Computed values

Q: What does r²SCAN give for MoV9 (Cmmm)?
A: The conventional cell volume (20 atoms) is 269.8 Å³.

Task: estimate the GGA-PBEsol result for Co4TaSc3 (P4/mmm).
Answer: cell volume V 115.4 Å³, number of formula units Z 1 and volume per atom 14.43 Å³

Q: What does r²SCAN give for Hg6Tl2Te7 (P-42_1m)?
A: The unit cell volume is 1096 Å³ and the number of formula units Z is 2.

Task: estimate the DFT-LDA result for TaTi3Si8 (C222).
Answer: volume of the conventional unit cell (24 atoms) 327.5 Å³ and volume per atom 13.65 Å³

Task: estimate the r2SCAN+D3(BJ)-ATM result for Ag3Au (I4/mmm).
Answer: volume of the unit cell 136.9 Å³ and number of formula units Z 2

Task: estimate the GGA-PBE result for TiLa2CaO6 (R-3).
Answer: cell volume (hexagonal axes, 30 atoms) 418.5 Å³ and volume per atom 13.95 Å³

Q: What does r2SCAN+D3(BJ) give for Po3TeSe8 (C2)?
A: The unit cell volume (Z = 2) is 700.8 Å³ and the volume per atom is 29.20 Å³.

Q: What does HSE give for Mg3Si2O9H4 (P31m)?
A: The unit-cell volume (Z = 1) is 181.3 Å³.

Q: What does r2SCAN+rVV10 give for AgLaBaSe3 (Cmcm)?
A: The conventional cell volume (24 atoms) is 686.6 Å³.

Task: estimate the r²SCAN result for MgLi7 (P-6m2) (remark: doubtful: the k-mesh, or the interpolation on it, may be too coarse).
Answer: conventional cell volume 166.1 Å³ and number of atoms in the cell 8

Task: estimate the r²SCAN result for TaLuSe4 (P2/c).
Answer: cell volume V (Z = 2) 293.6 Å³

Task: estimate the r²SCAN result for Li8Ag5 (I-43m).
Answer: cell volume (Z = 4) 862.2 Å³

Q: What does r2SCAN+rVV10 give for WPtSe4 (P4_2/mcm)?
A: The cell volume V is 349.3 Å³ and the number of atoms in the cell is 12.

Q: What does PET-OMAD-S (machine-learned potential) give for Al2NiCo (P4/mmm)?
A: The cell volume V is 45.99 Å³ and the number of formula units Z is 1.

Task: estimate the PET-OMat-S (machine-learned potential) result for ordered InSb0.25As0.75 (Amm2).
Answer: unit cell volume 501.8 Å³ and number of atoms in the cell 16

Q: What does r²SCAN give for CaO2 (calcium dioxide) (I4/mmm)?
A: The volume of the unit cell is 71.94 Å³ and the number of formula units Z is 2.